First-principles data

We ran HSE06 on SrTiO$_3$ [R$\bar{3}$c, no. 167] and found that its magnetic moment is 0.00 Bohr magnetons per atom.
When CdTe, doped with 10^17 cm⁻³ P, grown at 700 °C with anion share 0.1 is calculated with VASP (PBEsol) (remark: in holes, at the solubility limit), the common logarithm of the doping limit per cubic centimetre is 19.23.